Computed values

K3AuGe4 (Pmmn) by DFT (r2SCAN) → formation energy -0.32 eV atom⁻¹
RbNbS3 (Cmc21) by DFT (r2SCAN) → formation energy -1.28 eV atom⁻¹
MnPt3Si (P4/nmm) by DFT (r2SCAN) → formation energy -0.75 eV atom⁻¹
ordered Sn0.75Si0.25C (P-43m) by DFT (PBEsol) → formation energy 0.56 eV atom⁻¹
Th3MnAl3Ge2 (P-62m) by DFT (PBE) → formation energy -0.54 eV atom⁻¹
ThUHg6 (P-3m1) by DFT (PBE) → formation energy -0.06 eV atom⁻¹
Li6Ba2Au (P4mm) by r2SCAN+rVV10 → formation energy -0.14 eV atom⁻¹
KSrP (F-43m) by DFT (r2SCAN) → formation energy -0.84 eV atom⁻¹
Co3PdF12 (P-1) by r2SCAN+U → formation energy -1.97 eV atom⁻¹
OsPTe (P21/c) by DFT (PBE) → formation energy -0.36 eV atom⁻¹
Ba2PdUO6 (C2/m) by r2SCAN+rVV10 → formation energy -2.82 eV atom⁻¹
ReSSe (P-6m2) by rev-vdW-DF2 → formation energy -0.25 eV atom⁻¹
PtTh2OCl (P-3m1) by r2SCAN+rVV10 → formation energy -2.29 eV atom⁻¹
β-eucryptite (LiAlSiO4) (P6222) by DFT (r2SCAN) → formation energy -3.00 eV atom⁻¹ [experiment: LiAlSiO4 (eucryptite): formation enthalpy = -2123.3 kJ/mol (298.15 K)]
SrCu2Si2 (I4/mmm) by DFT (PBEsol) → formation energy -0.40 eV atom⁻¹
ZrGeSi (Cmcm) by DFT (r2SCAN) → formation energy -0.64 eV atom⁻¹
PbTiS3 (P4mm) by LAK → formation energy -1.14 eV atom⁻¹
K2GaNbO5 (P63/mmc) by DFT (r2SCAN) → formation energy -2.42 eV atom⁻¹
CaIrGeH (P4/nmm) by DFT (r2SCAN) → formation energy -0.69 eV atom⁻¹
Ta3HfC4 (P4/mmm) by PET-OMAD-S (machine-learned potential) → formation energy -0.79 eV atom⁻¹
BaInSbO (Pmn21) by DFT (r2SCAN) → formation energy -1.59 eV atom⁻¹
P2O3 (I213) by DFT (PBE) → formation energy -1.51 eV atom⁻¹ [experiment: P4O6 (P21/m): formation enthalpy = -1640.1 kJ/mol, or -1.6998 eV/atom (derived using P4O10 formation enthalpy of -2983.1 kJ/mol)]
Sr2FeO3Cl (P4/nmm) by r2SCAN+U → formation energy -2.65 eV atom⁻¹
CuMn2F6 (P-1) by r2SCAN+U → formation energy -2.57 eV atom⁻¹
TbMgNi2Sb2 (R3m) by DFT (r2SCAN) → formation energy -0.68 eV atom⁻¹
K2AgSbS3 (P213) by DFT (r2SCAN) → formation energy -0.85 eV atom⁻¹
HgCd2S3 (P3m1) by DFT (PBEsol) → formation energy -0.47 eV atom⁻¹
LiCdGa (P-6m2) by DFT (r2SCAN) → formation energy -0.20 eV atom⁻¹
Li2Be3Te4 (P-4m2) by r2SCAN+rVV10 → formation energy -0.60 eV atom⁻¹
Ba3Nb2O8 (R-3m) by DFT (r2SCAN) → formation energy -2.73 eV atom⁻¹
MoWO5 (Amm2) by DFT (r2SCAN) (remark: doubtful: it includes the strain energy of another functional's geometry) → formation energy -2.15 eV atom⁻¹
TiGeTe6 (C2/m) by r2SCAN+rVV10 → formation energy -0.28 eV atom⁻¹